First-principles data

[r2SCAN] Ti2MnCu in P4/mmm: average atomic basin volume of titanium from Bader analysis = 10.3 Å3, average atomic basin volume of manganese from Bader analysis = 16.6 Å3, average atomic basin volume of copper from Bader analysis = 17.2 Å3
[r2SCAN and HSE06] Ag2F3 in C2/c, monoclinic: εs = 10.6